DFT results

Compound; Space group; Method; Remark; Result
monoclinic SnAu2Cu3; C2/m; HSE06; -; "cell volume V (12 atoms) 189.1 Å³; volume per atom 15.76 Å³"
KLiFe2O4; P21; r²SCAN; -; cell volume V (16 atoms) 231.7 Å³
orthorhombic AgYSe2; Pnma; r2SCAN+rVV10; -; cell volume V (Z = 4) 403.0 Å³
tetragonal Pt3MnY2Si4; P-4m2; LDA; -; "cell volume V 160.4 Å³; number of formula units Z 1"
orthorhombic K2TaO6P; Pnma; r2SCAN+rVV10; -; "cell volume V 600.0 Å³; number of atoms in the cell 40"
monoclinic Ga2Se3; -; r²SCAN; -; cell volume V (Z = 4) 503.4 Å³
Al2CoNi; P4/mmm; PBE; -; cell volume V (Z = 1) 47.79 Å³
tetragonal TaZr4N4; I4/m; r²SCAN; -; "cell volume V 232.9 Å³; number of formula units Z 2"
monoclinic Al4AuZnY2; Pm; PET-MAD-S 1.6 (machine-learned potential); -; "cell volume V 153.4 Å³; number of atoms in the cell 8"
tetragonal Ga2ZnS4; I-42m; PET-MAD-S 1.6 (machine-learned potential); -; cell volume V (Z = 2) 291.4 Å³
orthorhombic TiTaSi4; F222; SCAN+rVV10; -; "cell volume V (24 atoms) 338.0 Å³; volume per atom 14.08 Å³"
Y8AsP3Se4; R-3m; r²SCAN; -; cell volume V (hexagonal axes, Z = 3) 1138 Å³
orthorhombic HfCs2Br2Cl3I; Fmm2; HSE06; -; "cell volume V 1373 Å³; number of atoms in the cell 36"
monoclinic Ac2O3; C2/m; r²SCAN; -; "cell volume V (Z = 14) 1295 Å³; volume per atom 18.50 Å³"
SrAuGa3; I4mm; SevenNet-l3i5 (machine-learned potential); -; "cell volume V (Z = 2) 219.1 Å³; volume per atom 21.91 Å³"
hexagonal Zn6Pt3Ba2; P-62m; r²SCAN; -; cell volume V (Z = 1) 230.7 Å³
orthorhombic Sb2WO6; Aea2; rSCAN; doubtful: it relaxed to a cell whose proportions differ from the given one's by over 8%; "cell volume V 501.1 Å³; number of atoms in the cell 36; volume per atom 13.92 Å³"
Ta2Mo5; I4/mmm; HSE06; -; "cell volume V 224.6 Å³; number of formula units Z 2"
monoclinic Cr3RbCs2Se6; Cm; PBEsol; -; cell volume V (24 atoms) 594.2 Å³
tetragonal Zn3HgTe4; I-42m; r2SCAN+rVV10; -; "cell volume V 473.6 Å³; number of atoms in the cell 16"
Pt2Cu3Al3; P-62m; r²SCAN; -; cell volume V (8 atoms) 111.8 Å³
OsCd2H6; Fm-3m; r²SCAN; -; "cell volume V 331.9 Å³; number of formula units Z 4"
Co2PtNiAlSi; I212121; SG4; -; "cell volume V 317.9 Å³; number of atoms in the cell 24; volume per atom 13.25 Å³"
Sr7Cu4Tc6O21; Fmmm; r2SCAN+U; -; "cell volume V 2082 Å³; number of formula units Z 4; volume per atom 13.70 Å³"
cubic AlScYMg; F-43m; r²SCAN; -; cell volume V (16 atoms) 365.5 Å³
LaAuSb; P3m1; PBEsol; -; "cell volume V 78.16 Å³; number of atoms in the cell 3; volume per atom 26.05 Å³"
trigonal PbSiC2; P3m1; r²SCAN; -; cell volume V (Z = 2) 113.0 Å³
cubic TiZrBa2O6; Fm-3m; MACE-MPA-0 (machine-learned potential); -; "cell volume V 568.7 Å³; number of formula units Z 4"
tetragonal AlGaSb2; P-4m2; WC; -; "cell volume V 115.4 Å³; number of formula units Z 1; volume per atom 28.85 Å³"
Zn3Sc2Os; P4/mmm; SevenNet-0 (machine-learned potential); -; "cell volume V (Z = 1) 100.5 Å³; volume per atom 16.75 Å³"
tetragonal ZnCdSi2As4; I-4; PBEsol; -; "cell volume V 359.3 Å³; number of formula units Z 2; volume per atom 22.46 Å³"
trigonal ScGaCu2O4; P-3m1; SevenNet-l3i5 (machine-learned potential); -; "cell volume V 97.46 Å³; number of formula units Z 1"